DFT results

Formula & Space group & Case & Theory & Result \\
\hline
rhombohedral In$_{2}$Mg$_{3}$Se$_{6}$(10$\bar{1}$4) slab & R3, #146 & a half layer of Mg termination above 2 Se and, on the other side, a half layer of Mg termination above Se & r²SCAN+rVV10 & average surface energy 0.65 J/m2; directionally averaged mean tensile surface stress f 0.3 N/m \\
Bi3RuO7 & C2221 & (111) surface, ending in O over O, 2 Bi (out of Bi2O) and O and, on the other side, ending in O (out of Bi2O) over O & r²SCAN & average surface energy 0.55 J/m2; occupied surface-state energy relative to the VBM 0.32 eV; directionally averaged mean tensile surface stress f -0.3 N/m \\
trigonal AlCo$_{2}$Si$_{2}$(10$\bar{1}$0) slab & P$\bar{3}$m1, #164 & Al termination above CoSi and, on the other side, CoSi termination above CoSi & r²SCAN & average surface energy 1.94 J/m2; directionally averaged mean tensile surface stress f 2.2 N/m \\
hexagonal PtMgNd(11$\bar{2}$0) slab & P$\bar{6}$2m, #189 & 2 Mg termination above 3 Pt and, on the other side, Mg termination above 2 Nd & r²SCAN & average surface energy 1.01 J/m2; directionally averaged mean tensile surface stress f 1.1 N/m \\
PdAg2S & Cmcm & (001) surface, ending in Ag2S over Pd and, on the other side, ending in Pd over Ag2S & r²SCAN & average surface energy 0.85 J/m2; directionally averaged mean tensile surface stress f 1.1 N/m \\
orthorhombic NiSbTe(001) slab & Pmn2$_{1}$, #31 & Sb termination above Ni and, on the other side, Te termination above Ni & r²SCAN & average surface energy 0.50 J/m2; directionally averaged mean tensile surface stress f 1.9 N/m \\
SrPt2 & Fd-3m & (100) surface, ending in 2 Pt over Sr and, on the other side, ending in Sr over 2 Pt & r²SCAN & average surface energy 1.29 J/m2; directionally averaged mean tensile surface stress f 1.9 N/m \\
TbCr4Al8 & I4/mmm & (101) surface, ending in half a plane of Al over Al and Cr2Al2 and, on the other side, ending in half a plane of Al over TbCr2Al2 & r²SCAN & average surface energy 1.63 J/m2; directionally averaged mean tensile surface stress f 0.2 N/m \\
tetragonal In$_{5}$ZnLa(001) slab & P4/mmm, #123 & 2 In termination above Zn and, on the other side, LaIn termination above 2 In & r²SCAN & average surface energy 0.73 J/m2; directionally averaged mean tensile surface stress f 1.4 N/m \\
monoclinic AlCu(001) slab & P2$_{1}$/m, #11 & Al termination above Cu & r²SCAN & average surface energy 1.69 J/m2; directionally averaged mean tensile surface stress f 2.6 N/m \\
cubic AuCu$_{4}$Tb(100) slab & F$\bar{4}$3m, #216 & Tb termination above 2 Cu and, on the other side, 2 Cu termination above Au & r²SCAN & average surface energy 1.63 J/m2; directionally averaged mean tensile surface stress f 1.7 N/m \\
alpha-calcium digermanide(0001) slab & - & a half layer of Ca termination above Ge & r²SCAN & average surface energy 1.03 J/m2; directionally averaged mean tensile surface stress f 0.2 N/m \\
rhombohedral Al$_{8}$HfSc$_{3}$(10$\bar{1}$1) slab & R3m, #160 & a half layer of Al termination above Sc, 3 Al, Sc, Al and Hf and, on the other side, a half layer of Al termination above Sc, 3 Al and Hf & r²SCAN & average surface energy 1.55 J/m2; directionally averaged mean tensile surface stress f 1.7 N/m \\
rhombohedral Zr$_{5}$CN$_{4}$(10$\bar{1}$1) slab & R$\bar{3}$m, #166 & N termination above Zr and N and, on the other side, Zr termination above N, C, Zr and Zr & r²SCAN & average surface energy 2.54 J/m2; directionally averaged mean tensile surface stress f 0.4 N/m \\
tetragonal Rh$_{5}$VMg$_{2}$B$_{2}$(100) slab & P4/mbm, #127 & B termination above Rh and, on the other side, Mg termination above Rh & r²SCAN & average surface energy 2.15 J/m2; directionally averaged mean tensile surface stress f 0.6 N/m \\
SrPdCuAl & R3m & (10-14) surface, ending in half a plane of Cu over SrAl and, on the other side, ending in half a plane of Cu over Pd & r²SCAN & average surface energy 1.01 J/m2; directionally averaged mean tensile surface stress f 0.8 N/m \\
tetragonal Sn$_{2}$MoNb$_{5}$(001) slab & P$\bar{4}$m2, #115 & Nb$_{2}$Sn termination above Mo and, on the other side, Nb termination above Nb$_{2}$Sn & r²SCAN & average surface energy 2.21 J/m2; directionally averaged mean tensile surface stress f 2.1 N/m \\
rhombohedral Sc$_{7}$Cl$_{12}$(11$\bar{2}$0) slab & R3, #146 & Cl termination above Cl and Cl & r²SCAN & average surface energy 0.19 J/m2; directionally averaged mean tensile surface stress f 0.0 N/m \\
tetragonal GaHg$_{2}$CuSe$_{4}$(001) slab & I$\bar{4}$, #82 & a half layer of CuHg termination above 2 Se & r²SCAN+rVV10 & average surface energy 0.59 J/m2; directionally averaged mean tensile surface stress f -0.1 N/m \\
tetragonal VZrGe(103) slab & I4/mmm, #139 & V termination above Ge and, on the other side, Ge termination above Zr & r²SCAN & average surface energy 2.37 J/m2; directionally averaged mean tensile surface stress f 1.7 N/m \\
cubic Be$_{13}$Tm(100) slab & Fm$\bar{3}$c, #226 & Tm termination above 2 Be and, on the other side, 2 Be termination above 2 Be and 5 Be & r²SCAN & average surface energy 2.43 J/m2; directionally averaged mean tensile surface stress f 1.2 N/m \\
orthorhombic perovskite cesium lead trichloride(010) slab & - & Cl termination above Pb and, on the other side, CsCl termination above Cl & r²SCAN+rVV10 & average surface energy 0.23 J/m2; directionally averaged mean tensile surface stress f -0.1 N/m \\
hexagonal CuPdIrMg$_{3}$Y$_{3}$(0001) slab & P$\bar{6}$, #174 & Mg$_{3}$IrPd termination above Y$_{3}$Cu and, on the other side, Y$_{3}$Cu termination above Mg$_{3}$IrPd & r²SCAN & average surface energy 1.21 J/m2; directionally averaged mean tensile surface stress f 0.8 N/m \\
hexagonal FeSc$_{6}$As$_{2}$(0001) slab & P$\bar{6}$2m, #189 & Sc$_{3}$Fe termination above Sc$_{3}$As$_{2}$ and, on the other side, Sc$_{3}$As$_{2}$ termination above Sc$_{3}$Fe & r²SCAN & average surface energy 1.33 J/m2; directionally averaged mean tensile surface stress f 1.6 N/m \\
TiTaGe2Sb2 & P4mm & (100) surface, ending in TiGeSb over TaGeSb and, on the other side, ending in TaGeSb over TiGeSb & r²SCAN & average surface energy 1.44 J/m2; directionally averaged mean tensile surface stress f 1.3 N/m \\
Mg3MnNi2 & Fd-3m & (110) surface, ending in half a plane of Ni over 2 Mg and, on the other side, ending in half a plane of Ni over Mg2MnNi2 & r²SCAN & average surface energy 1.38 J/m2; directionally averaged mean tensile surface stress f 0.6 N/m \\
Ca10Si6F & I-42m & (101) surface, ending in Ca over SiF and, on the other side, ending in Si over Ca and Ca & r²SCAN & average surface energy 0.96 J/m2; directionally averaged mean tensile surface stress f 0.0 N/m \\
CaF$_8$LiU & I$\bar{4}$, tetragonal & (110)-oriented surface, F termination above Ca and, on the other side, F termination above F and F & r²SCAN+U & average surface energy 0.38 J/m2; occupied surface-state energy relative to the VBM 0.61 eV; directionally averaged mean tensile surface stress f -0.6 N/m \\
orthorhombic PtYGe(100) slab & Pnma, #62 & 2 Y termination above Ge and, on the other side, Ge termination above Pt & r²SCAN & average surface energy 1.60 J/m2; directionally averaged mean tensile surface stress f 1.2 N/m \\
tetragonal Fe$_{4}$YGe$_{2}$(110) slab & P4$_{2}$/mnm, #136 & 2 Fe termination above Fe$_{2}$Ge and, on the other side, Y$_{2}$Ge$_{2}$ termination above 2 Fe & r²SCAN & average surface energy 1.64 J/m2; directionally averaged mean tensile surface stress f 0.9 N/m \\
L21 AlTiCo$_{2}$(111) slab & - & Ti termination above Co and, on the other side, Co termination above Al & r²SCAN & average surface energy 2.86 J/m2; directionally averaged mean tensile surface stress f 2.1 N/m \\
C8H10K4O13 & C2 & (20-1) surface, ending in H over O and, on the other side, ending in K over KO & r²SCAN+rVV10 & average surface energy 0.32 J/m2; occupied surface-state energy relative to the VBM 0.28 eV; directionally averaged mean tensile surface stress f 0.3 N/m \\